PBEsol+DMFT gives the (100) surface of TmNi2P2 in I4/mmm (3.8 Å film) a Sommerfeld coefficient γ of 6.095 mJ/(mol K²).
PBEsol+DMFT predicts that a (100)-oriented surface of tetragonal RuCoNiAl in I-4m2, No. 119 (7.2 Å slab) has a Sommerfeld coefficient γ of 37.308 mJ/(mol K²).
r2SCAN predicts that Hf2FeRh in Fm-3m has a hull distance of 44 meV atom⁻¹, an atomisation energy per atom of 6.24 eV per atom, a density of states at the Fermi level of 0.46 per eV per atom, a γ_bare of 4.32 mJ/(mol K²), a ρ of 12.92 g/cm3 and an E_form (SOC) of -0.538 eV per atom.
PBEsol+DMFT predicts that IrRhGe2 in Pmc21 (1 + 1 superlattice) has a Sommerfeld coefficient γ of 4.976 mJ/(mol K²).
r2SCAN gives hexagonal ScCo₃GeC in P6/mmm, No. 191 a hull distance of 51 meV atom⁻¹, an atomisation energy per atom of 5.24 eV per atom, a density of states at the Fermi level of 0.25 per eV per atom, a γ_bare of 3.48 mJ/(mol K²) and a ρ of 7.39 g/cm3.
PBEsol+DMFT gives Ti2VC3 in P-3m1 a Sommerfeld coefficient γ of 6.036 mJ/(mol K²).
r2SCAN gives HfMnAu4 in C2/m a hull distance of 0.0 meV atom⁻¹, an atomisation energy per atom of 4.35 eV per atom, a density of states at the Fermi level of 0.32 per eV per atom, a γ_bare of 4.44 mJ/(mol K²), a ρ of 15.96 g/cm3 and an E_form (SOC) of -0.490 eV per atom.
r²SCAN+rVV10 predicts that orthorhombic Cs₂Cu₂VTe₄ in C222, No. 21 has a hull distance of 0.0 meV atom⁻¹, an atomisation energy per atom of 3.45 eV per atom, a density of states at the Fermi level of 0.27 per eV per atom, a γ_bare of 5.76 mJ/(mol K²), a ρ of 5.56 g/cm3 and an E_form (SOC) of -0.688 eV per atom.
r2SCAN gives rhombohedral SnNb₂O₆ in R3m, No. 160 a C_v(50 K) of 33.3 J/(mol K), a C_v(100 K) of 79.2 J/(mol K), a C_v(200 K) of 143.1 J/(mol K), a C_v(298 K) of 174.6 J/(mol K), a C_v(600 K) of 208.8 J/(mol K) and a C_v(1000 K) of 218.7 J/(mol K).
r2SCAN gives monoclinic Zr₂CrSi₂ in C2/m, No. 12 a hull distance of 54 meV atom⁻¹, an atomisation energy per atom of 5.57 eV per atom, a density of states at the Fermi level of 0.41 per eV per atom, a γ_bare of 4.90 mJ/(mol K²) and a ρ of 5.66 g/cm3.
PBEsol+DMFT gives AlB2-type CrB₂ in P6/mmm, No. 191 (under biaxial strain of +2.25% in the (11-20) plane) a Sommerfeld coefficient γ of 21.096 mJ/(mol K²). In the lab, unstrained CrB2 (P6/mmm) shows a Sommerfeld coefficient of 13.59 mJ/(mol K²).
PET-MAD, harmonic, on a structure that the potential relaxed and DFT didn't predicts that monoclinic Sc₂Ir₂B in C2/m, No. 12 has a first phononic band gap edge ratio from a machine-learned interatomic potential (upper/lower, 1 when there is no gap) of 1.05, a ZPE (MLIP) of 46.4 meV atom⁻¹ and a vibrational contribution to the entropy at T = 298 K (ML potential) of 140.0 J/(mol K).